Calculated properties

formula; symmetry; theory; result
orthorhombic Al5CuPdBa; Imm2; r2SCAN; ρλ along the worst axis 21.9 ×10⁻¹⁶ Ω m²
tetragonal AlNaSiTe4; I-4; DSH; computed smallest valence-to-conduction band gap at the same k-point 3.025 eV